DFT results

crystal	symmetry	theory	result
Au1 Ba2 Ga3 In4	P-4m2	r2SCAN	unit cell volume 262.8 Å³; number of formula units Z 1; volume per atom 26.28 Å³
Ca3 Pd2 Pt1	Cmmm	r2SCAN	unit cell volume 510.0 Å³; number of formula units Z 4